Calculations on Cd3MgS4 [R3m] with TM yield a calculated Eg of 1.52 eV.
With r²SCAN, we obtain for In₅CaO₈ [F4̄3m] a calculated Eg of 0.00 eV.
Calculations on TiSn3SSe7 [P3m1] with HSE06+D3 yield a calculated Eg of 0.77 eV.
Calculations on NbKPSe₅ [C2/m] with HSE yield a calculated Eg of 1.29 eV.
With GGA-PBEsol, we obtain for Sc8O5N [P4/mmm] a calculated Eg of 0.00 eV.
Calculations on WGe5C6 [C222] with HSE yield a calculated Eg of 0.00 eV.
Calculations on KNbO3 [Pm-3m] with r²SCANh yield a calculated Eg of 2.72 eV.
With HSE, we obtain for C₇H₃F₃O₂ [P2₁/c] a calculated Eg of 4.47 eV.
Calculations on baddeleyite-type HfO₂ with GW (G₀W₀@r²SCAN) yield a calculated Eg of 6.19 eV. Experiment gives it a band gap of 5.8 eV (monoclinic).
Calculations on Pb4SnSe2Te3 [R-3m] (+2.25% biaxial strain in the (0001) plane) with HSE yield a calculated Eg of 0.51 eV.
Calculations on Fe₂Te₃S [Pm] with HSE yield a calculated Eg of 0.00 eV.
With HSE, we obtain for TlCsO₂ [R3̄m] a calculated Eg of 2.14 eV.
Calculations on Ga₄CdP₄S [R3m] with HSE yield a calculated Eg of 2.36 eV.
Calculations on Ga₁₀PdBa₂ [I4/mmm] with r²SCAN yield a calculated Eg of 0.00 eV.
Calculations on Ta₂BaO₆ [P3̄1m] with HSE yield a calculated Eg of 5.99 eV. As measured, Ta2BaO6 (orthorhombic) has a band gap of 4.1 eV.
Calculations on PbZrSr₂O₆ [I4/m] with r²SCAN yield a calculated Eg of 2.89 eV.
With HSE, we obtain for Ba2SrAl2Sb4 [C2/m] a calculated Eg of 0.24 eV.
With B3LYP, we obtain for alpha-MoMnO₄ a calculated Eg of 3.94 eV.
Calculations on CrB-type NbB [Cmcm] (+1.5% biaxial strain in the (001) plane) with r²SCAN yield a calculated Eg of 0.00 eV. When unstrained NbB (B_f, Cmcm) is measured, the band gap is 0 eV (a metal, no gap).
Calculations on NbCo4Al [F-43m] (+1.5% uniaxial strain along [001], other dimensions held) with HSE yield a calculated Eg of 0.00 eV.
With HSE, we obtain for C12H22O4 [P-1] a calculated Eg of 6.86 eV.
Calculations on TlYSe₂O₈ [P3̄m1] with HSE yield a calculated Eg of 5.66 eV.
With r²SCAN, we obtain for Zr2VPtN [P4/mmm] a calculated Eg of 0.00 eV.
With r²SCAN+rVV10+SOC, we obtain for a (1 0 0)-oriented Y₃PSb₂ surface [I4/mmm] (t_film = 8.4 Å) a calculated Eg of 0.00 eV.